Simulation summary

* tetragonal Ba2TiNbO6 [P4/mmm, #123]: DFT-PBEsol cell volume (Z = 1) 131.5 Å³
* rhombohedral Y8As4PSe3 [R-3m, #166]: DFT-r2SCAN unit cell volume (hexagonal axes, 48 atoms) 1160 Å³, volume per atom 24.17 Å³
* rhombohedral YZn3AlTi3O12 [R-3, #148]: DFT-r2SCAN cell volume V (hexagonal axes, 60 atoms) 603.6 Å³
* cubic LiSe [Fm-3m, #225]: DFT-PBE cell volume V 146.6 Å³, number of atoms in the cell 8, volume per atom 18.33 Å³
* HfZrNbN3 [P21/m]: DFT-PBE conventional cell volume (Z = 2) 138.5 Å³, volume per atom 11.54 Å³
* hexagonal LaAgSb [P6_3/mmc, #194]: PET-OMat-S (machine-learned potential) volume of the unit cell (Z = 4) 327.6 Å³
* trigonal CaFeTeO6 [P312, #149]: r2SCAN+U unit-cell volume (9 atoms) 114.0 Å³, volume per atom 12.67 Å³
* tetragonal SrCoZn6 [P4/mmm, #123]: DFT-PBEsol unit-cell volume 139.3 Å³, number of formula units Z 1